Within hybrid DFT (HSE06), CaEu2Cu2O6 [C2/c] is found to have a computed E_g of 1.78 eV.
Al4GaAu3Y2 [#115] was studied in DFT (r2SCAN), where its unscreened plasma frequency equals 5.11 eV, its root-mean-square Fermi velocity equals 7.49 ×10⁵ m/s, its resistivity–mean free path product (ρλ) equals 15.0 ×10⁻¹⁶ Ω m², its ħω_p,min equals 3.93 eV, its ħω_p (max) equals 5.60 eV and its product of resistivity and electron mean free path along the most favourable axis equals 12.6 ×10⁻¹⁶ Ω m².
Within r²SCAN+rVV10, Hg6Sb5Br7 [#205] is found to have a ΔH_f of -0.40 eV atom⁻¹.
SrO(100) with a CsCuO(100) overlayer was studied in r²SCAN+rVV10, where its separation work equals 0.491 J/m², its shortest interatomic distance across the interface equals 2.76 angstrom and its potential step due to the interface dipole equals -0.596 eV.
Within r²SCAN+rVV10, Nb2O5(100) with an YB12(110) overlayer (remark: this method failed a lab check: work of separation) is found to have a separation work of 2.01 J/m².
Within DFT (r2SCAN), K2NaSbF6 [P21/c] is found to have an average QTAIM atomic volume of K of 19.7 Å³, an average QTAIM atomic volume of Na of 8.0 Å³, an average QTAIM atomic volume of Sb of 15.2 Å³ and an average QTAIM atomic volume of F of 17.2 Å³.
Co4Li3Si8 [#221] was studied in DFT (PBEsol), where its shear modulus G equals 82 GPa and its tensile modulus equals 209 GPa.
The (100) surface of Ti2Pd3 [Cmcm] (ending in Pd over Ti) was studied in DFT (r2SCAN), where its direction-averaged surface stress (tensile positive) equals 3.9 N/m.